Computed values

1. cubic Be$_{15}$AlC$_{8}$ in F$\bar{4}$3m: r²SCAN net magnetic moment 0.00 μB per atom